r²SCAN+rVV10 gives As1 La4 P2 (space group #63) a ħω_p of 2.20 eV, a root-mean-square Fermi velocity of 3.33 ×10⁵ m/s, a product of resistivity and mean free path of 35.9 ×10⁻¹⁶ Ω m², an ωp,min of 0.83 eV, a Drude plasma energy (maximum over directions) of 2.74 eV and a ρλ product along the best axis of 24.0 ×10⁻¹⁶ Ω m².

r2SCAN gives Au4 Ba3 Ga2 (space group #12) a ħω_p of 3.43 eV, a root-mean-square Fermi velocity of 4.61 ×10⁵ m/s, a product of resistivity and mean free path of 21.3 ×10⁻¹⁶ Ω m², an ωp,min of 2.94 eV, a Drude plasma energy (maximum over directions) of 3.90 eV and a ρλ product along the best axis of 18.5 ×10⁻¹⁶ Ω m².